## La₂InBi₅ intermetallic (space group Cmmm, No. 65)
r2SCAN+rVV10 results
nearest neighbours (In–Bi): 3.33 Å
nearest neighbours (Bi–Bi): 3.46 Å
nearest neighbours (La–Bi): 3.46 Å

## amorphous Al₀.₈Si₀.₂O₁.₆ deposited on GaN
r2SCAN with hybrid band edges results
remark: a learned potential made the glass
hole barrier: 1.208 eV